Simulation summary

compound  space group  theory  remark  result
Li4Mn3Ti2O10  P-1, triclinic  r2SCAN+U  -  total moment μ_tot 0.00 μB per formula unit
RuCu2Co3  P3m1, trigonal  DFT (PBE)  another spin order may be lower  net moment 4.44 μB/formula unit
Hf3Co4Zn  R-3m, rhombohedral  GAM  -  magnetic moment 2.06 μB per formula unit
Cs2VTe3  C2/m, monoclinic  r2SCAN+rVV10  -  total spin moment 0.00 μB per formula unit
La2NiSi  Pmc2_1, orthorhombic  DFT (r2SCAN)  -  net moment per formula unit 0.00 μB
Tm4LuOsTe4  P-1  r2SCAN+rVV10  4f moments left out  total spin moment per formula unit 0.54 μB
MnNi6Ge6  P6/mmm, hexagonal  DFT (r2SCAN)  -  total spin moment 0.00 μB per formula unit
CsRbNi2Cl6  P-6m2, hexagonal  rVV10+U  another spin order may be lower  M_tot per f.u. 4.0 Bohr magnetons
FeCoNi  P3m1, trigonal  DFT (LDA)  another spin order may be lower  total spin moment 4.68 μB per formula unit
ScMoSbO6  C2/c, monoclinic  r2SCAN+rVV10  -  total spin moment per formula unit 0.00 μB
CeSn3  Pm-3m  DFT (r2SCAN)  -  magnetic moment per formula unit 1.05 μB
TmAlO3  Pnma, orthorhombic  DFT (r2SCAN)  4f moments left out  total magnetic moment 0.00 μB per formula unit